Simulation summary

Calculations on the (10$\bar{1}$1) face of manganese antimonate (MnSb$_{2}$O$_{6}$) (#162) (O-terminated, with O and Sb beneath, from the bulk band edges) with r2SCAN+U yield a valence band maximum below the vacuum level of 7.27 eV.
With DFT-HSE06, we obtain for the (010) face of γ-tellurium dioxide (Te-terminated, with O beneath, from the bulk band edges) a valence band maximum below the vacuum level of 6.40 eV.
Calculations on the (001) face of InAsTe (#62) with r2SCAN+rVV10 yield a valence band maximum below the vacuum level of 5.26 eV.
Calculations on the (001) face of La$_{2}$MoN$_{4}$ (#14) (LaN-terminated, with N beneath, from the bulk band edges) with DFT-r2SCAN yield a valence band maximum below the vacuum level of 3.54 eV.
With DFT-r2SCAN, we obtain for the (10$\bar{1}$0) face of Y$_{2}$CS (#194) a valence band maximum below the vacuum level of 4.12 eV.
Calculations on a (100) film of KAuBr3 (about 11 Å thick (on the ordered crystal's own axes)) with BLYP+D3(BJ) yield a valence band maximum below the vacuum level of 5.25 eV.
With DFT-HSE06, we obtain for the (10$\bar{1}$) face of Ca$_{2}$GaRuO$_{6}$ (#14) (terminated by 2 O, with O beneath, from the bulk band edges) a valence band maximum below the vacuum level of 6.74 eV.
With DFT-r2SCAN, we obtain for the (010) face of sanmartinite (zinc tungstate) (terminated by 2 O, with Zn beneath, from the bulk band edges) a valence band maximum below the vacuum level of 7.37 eV.
With DFT-HSE06, we obtain for the (11$\bar{2}$0) face of Sr$_{3}$Co(CN)$_{3}$ (#176) (terminated by N (out of SrN), with Sr (out of SrN), N (out of SrN), C, Sr (out of SrN) and SrCN beneath, from the bulk band edges) a valence band maximum below the vacuum level of 2.65 eV.
Calculations on the (100) surface of BeZn3Te4 (I-42m) (6.0 Å film) with r2SCAN+D3(BJ) yield a valence band maximum below the vacuum level of 5.43 eV.
Calculations on the (100) face of Mg$_{2}$TaN$_{3}$ (#15) (MgN-terminated, with TaN beneath, from the bulk band edges) with DFT-r2SCAN yield a valence band maximum below the vacuum level of 4.00 eV.
Calculations on the (010) surface of Nb6I13F (Cmc21) with r2SCAN+rVV10 yield a valence band maximum below the vacuum level of 5.31 eV.